Task: estimate the r2SCAN result for Ge2Sr [#166].
Answer: Ge NQCC (absolute value) 43.3 MHz and highest nuclear quadrupole resonance frequency of germanium 7.22 MHz